Computed values

r2SCAN run on CeCuGeH [No. 164] finished: E_hull = 6 meV/atom, energy of cohesion = 4.15 eV/atom, DOS at the Fermi level = 0.64 per eV per atom, unrenormalized Sommerfeld coefficient γ0 = 6.04 mJ/(mol K²), density = 7.30 g cm⁻³
a learned potential, harmonic, at constant volume, on a structure that the potential relaxed and DFT didn't run on tungstic oxide (WO3) [No. 114] finished: harmonic heat capacity at 298 K by a learned potential = 71.6 J/(mol K) [measured: WO3 (P21/c): heat capacity 73.8 J/(mol K) (298 K)]
a learned potential, harmonic, at constant volume, without any electrons' part, on a structure that the potential relaxed and DFT didn't run on Cu2GaBS4 [No. 82] finished: harmonic heat capacity at 298 K by a learned potential = 165.6 J/(mol K)
r2SCAN+rVV10 run on TlTeF5 [No. 62] finished: CV at 50 K = 60.2 J/(mol K), CV at 100 K = 94.5 J/(mol K), CV at 200 K = 134.4 J/(mol K), CV at 298 K = 152.6 J/(mol K), CV at 600 K = 168.0 J/(mol K), CV at 1000 K = 172.2 J/(mol K)
r2SCAN+rVV10 run on Fr2NaYbAt6 [No. 225] finished: DOS at the Fermi level = 0.93 per eV per atom, unrenormalized Sommerfeld coefficient γ0 = 22.0 mJ/(mol K²), density = 6.59 g cm⁻³, ΔEf with SOC = -1.240 eV/atom, N(EF) including spin-orbit coupling = 1.09 per eV per atom
PBEsol+DMFT at 600 K with a fixed double counting run on TiCN2 [No. 166], double counting: fixed, bands: pbesol, kelvin: 600 finished: proportion of states on the magnetic ions at the poorer edge of the DMFT band gap, defined as 0 if the gap is absent or set by a broad band = 0.00 %, electronic heat capacity coefficient by DMFT = 5.2 mJ/(mol K²)
r2SCAN run on Zr-Co-Cu compound Zr4CoCu [No. 123] finished: E_hull = 13 meV/atom, energy of cohesion = 5.39 eV/atom, DOS at the Fermi level = 0.61 per eV per atom, unrenormalized Sommerfeld coefficient γ0 = 8.58 mJ/(mol K²), density = 7.09 g cm⁻³
PBEsol+DMFT run on Co-Au-Sn compound CoAu5Sn2 [No. 6] finished: Sommerfeld constant = 17.616 mJ/(mol K²)
PBEsol+DMFT run on Ti-Zn-Al compound Ti6ZnAl [No. 200] finished: Sommerfeld constant = 14.632 mJ/(mol K²)
r2SCAN run on ScMnNiGe2 (scandium manganese nickel germanide) [No. 119] finished: E_hull = 53 meV/atom, energy of cohesion = 4.46 eV/atom, DOS at the Fermi level = 0.38 per eV per atom, unrenormalized Sommerfeld coefficient γ0 = 4.45 mJ/(mol K²), density = 6.40 g cm⁻³
r2SCAN run on Sr-Ni-Pd-Al compound Sr2NiPdAl4 [No. 38] finished: E_hull = 10 meV/atom, energy of cohesion = 3.90 eV/atom, DOS at the Fermi level = 0.42 per eV per atom, unrenormalized Sommerfeld coefficient γ0 = 8.00 mJ/(mol K²), density = 4.29 g cm⁻³
r2SCAN run on Ni-Pt-Al compound Ni2PtAl3 [No. 123] finished: E_hull = 48 meV/atom, energy of cohesion = 5.07 eV/atom, DOS at the Fermi level = 0.36 per eV per atom, unrenormalized Sommerfeld coefficient γ0 = 5.04 mJ/(mol K²), density = 8.62 g cm⁻³, ΔEf with SOC = -0.761 eV/atom